La$_{3}$AlC$_{3}$ (Pmma, orthorhombic) by r²SCAN -> magnetic moment per formula unit 0.00 μB
Fe$_{2}$SiGe (P2$_{1}$, monoclinic) by GGA-PBEsol (remark: other calculations of this phase find no net moment) -> magnetic moment per formula unit 1.80 μB